Calculated properties

Compound, Symmetry, System, Method, Result
Heusler HoCu₂In, -, -, "PBEsol, quasi-harmonic to first order, at constant pressure, with the electrons' part, if any", isobaric heat capacity Cp at 300 K (PBEsol) 100.8 J/(mol K)
WVN2, P-6m2, -, PET-OMAD-S (machine-learned potential), wavenumber of the lowest-lying optical phonon at the Brillouin zone centre (negative if imaginary) 209.8 cm-1; αV/3 (300 K) 5.254 10⁻⁶/K; CTE perpendicular to c at 300 K 4.591 10⁻⁶/K; linear thermal expansion coefficient parallel to the c axis at 300 K 6.580 10⁻⁶/K; overall Grueneisen parameter (T = 300 K) 1.597; Cp at 300 K 74.80 J/(mol K)
MoTaW₂, #123, -, PET-OMAD-S (machine-learned potential), entropy at 298.15 K 131.84 J/(mol K)
AgPt, P4/mmm, -, GGA-PBEsol, αV/3 (300 K) 11.71 10⁻⁶/K; overall Grueneisen parameter (T = 300 K) 2.562; Cp at 300 K 50.62 J/(mol K); entropy at 298.15 K 81.66 J/(mol K)
MgGaSe2Br, P63mc, -, "a learned potential, harmonic, on a structure that the potential relaxed and DFT didn't", edge ratio ν_high/ν_low of the lowest-lying vibrational band gap predicted by an ML potential (1 for a gapless spectrum) 1.21; zero-point vibrational energy (ZPVE) from a machine-learning interatomic potential 30.7 meV per atom; vibrational entropy at 298 K from a machine-learning potential 175.0 J/(mol K)
ordered HgSe₀.₂₅S₀.₇₅, #6, -, "PET-MAD, harmonic (on a structure that the potential relaxed and DFT didn't)", edge ratio ν_high/ν_low of the lowest-lying vibrational band gap predicted by an ML potential (1 for a gapless spectrum) 1.37; zero-point vibrational energy (ZPVE) from a machine-learning interatomic potential 25.3 meV per atom; vibrational entropy at 298 K from a machine-learning potential 92.6 J/(mol K); MLIP harmonic CV(298 K) 47.0 J/(mol K)
GaBAs₂, #115, -, GGA-PBEsol, wavenumber of the lowest-lying optical phonon at the Brillouin zone centre (negative if imaginary) 107.8 cm-1; αV/3 (300 K) 5.572 10⁻⁶/K; CTE perpendicular to c at 300 K 5.243 10⁻⁶/K; linear thermal expansion coefficient parallel to the c axis at 300 K 6.230 10⁻⁶/K; overall Grueneisen parameter (T = 300 K) 0.820; Cp at 300 K 84.36 J/(mol K)
Mg₅TeO₆(TeO₃)₂, #143, -, "a learned potential, harmonic, on a structure that the potential relaxed and DFT didn't", edge ratio ν_high/ν_low of the lowest-lying vibrational band gap predicted by an ML potential (1 for a gapless spectrum) 1.06; zero-point vibrational energy (ZPVE) from a machine-learning interatomic potential 74.4 meV per atom; vibrational entropy at 298 K from a machine-learning potential 338 J/(mol K)
Ca₃Ag₃TlP₂, #189, -, "PBEsol, quasi-harmonic to first order, at constant pressure", isobaric heat capacity Cp at 300 K (PBEsol) 223.2 J/(mol K)
Y₄Ge₃, #220, -, "a learned potential, quasi-harmonic to first order, at constant pressure, on a structure that the potential relaxed and DFT didn't", constant-pressure heat capacity at 300 K from a machine-learning potential 168.7 J/(mol K)
K₂BaSnTe₄, #121, temperature: 300, "PET-OMAD, anharmonic (SCPH), at 300 K (on a structure that the potential relaxed and DFT didn't)", volume at 300 K from SCPH with a machine-learned potential 36.85 Å³ per atom; MLP-based SCPH phonon entropy Sph at 300 K 398.4 J/(mol K)
MoCoB₄, #187, -, "r2SCAN, quasi-harmonic to first order, at constant pressure, with the electrons' part, if any", Cp(300 K) from r2SCAN 100.2 J/(mol K)